tetragonal GeO5Sr3 [I4cm, tetragonal] by r2SCAN → E above hull 24 meV/atom, cohesive energy E_c 5.38 eV per atom, crystal density 5.18 g/cm³
orthorhombic Al5Ca2Pd3 [Ibam, orthorhombic] by r2SCAN → formation energy from the elements -0.70 eV per atom
monoclinic Cd2Hg2S2Se3Zn [Cm, monoclinic], under biaxial strain of +2% in the (100) plane by HSE06 → calculated min. direct gap 0.990 eV, strain energy 5.097 meV/atom, mean in-plane stress (negative in compression) 1.622 GPa
triclinic Ba3Nb2O18P4 (001) [P-1, triclinic], top layer O, then BaO, from the bulk band edges by HSE06 → surface EA 2.50 eV
monoclinic AgAl4Zn3 [C2/m, monoclinic] by r2SCAN → average QTAIM charge of Ag -0.44 e, average QTAIM charge of Zn -0.28 e, average QTAIM charge of Al 0.32 e
La3Co2Sn3 [C2/m] by r2SCAN → bulk resistivity times mean free path along the axis where the product is largest 58.7 ×10⁻¹⁶ Ω m²
orthorhombic HfZn5 [Cmmm, orthorhombic] by r2SCAN → elastic stiffness constant C11 183 GPa, elastic stiffness constant C12 89.0 GPa, elastic stiffness constant C13 48.9 GPa, elastic stiffness constant C22 147 GPa, elastic stiffness constant C23 77.0 GPa, elastic stiffness constant C33 190 GPa
orthorhombic CoF6LiRb2 [Immm, orthorhombic] by HSE06 → max. abs. magnetic moment per Co atom (within atomic spheres) 3.22 Bohr magnetons, max. abs. magnetic moment per F atom (within atomic spheres) 0.11 Bohr magnetons